First-principles data

mercury(II) hexafluorosilicate (HgSiF6) (space group #148) was studied in DFT-r2SCAN, where its unit cell volume (hexagonal axes) equals 298.8 Å³, its number of formula units Z equals 3 and its volume per atom equals 12.45 Å³.